Crystal & Symmetry & Method & Result \\
\hline
tetragonal silicon(IV) sulfide & - & GGA-PBE & volume of the conventional unit cell (12 atoms) 274.0 Å³; volume per atom 22.83 Å³ \\
CrPt$_{2}$Pd & P4/mmm, No. 123 & SevenNet-l3i5 (machine-learned potential) & unit cell volume 59.99 Å³; number of formula units Z 1 \\
Zr$_{2}$Ge & I4/mcm, No. 140 & DFT-LDA & cell volume 228.3 Å³; number of atoms in the cell 12 \\
InAl3AsSb3 & Amm2 & GGA-PBEsol & cell volume V 462.9 Å³; number of atoms in the cell 16 \\
HfZrTi$_{6}$N$_{8}$ & Amm2, No. 38 & GFN1-xTB (tight binding) & cell volume 300.1 Å³; number of atoms in the cell 32; volume per atom 9.379 Å³ \\
KCaCO3F & P-6m2 & GGA-PBEsol & unit cell volume 98.35 Å³; number of formula units Z 1 \\
ordered Mg$_{0.5}$Cd$_{0.5}$S & P$\bar{4}$m2, No. 115 & HSE & volume of the unit cell 96.14 Å³; number of atoms in the cell 4; volume per atom 24.04 Å³ \\
BaPt$_{2}$As$_{2}$ & I4/mmm, No. 139 & r²SCAN & conventional cell volume (Z = 2) 218.8 Å³ \\